Within r2SCAN meta-GGA, zircon-type LuPO4 (uniaxial strain ε = -1.5% along [001]) is found to have a mean transverse strain of 0.482 %. Within r2SCAN meta-GGA, Ca2ZnOsO6 (space group P21/c, No. 14) is found to have a field gradient Vzz (Ca) of -2.12 ×10²¹ V/m², a field gradient's asymmetry (Ca) of 0.08, a quadrupole coupling size (Ca) of 2.09 MHz, a highest NQR line (Ca) of 0.447 MHz, a field gradient Vzz (Zn) of 1.75 ×10²¹ V/m² and a field gradient's asymmetry (Zn) of 0.54.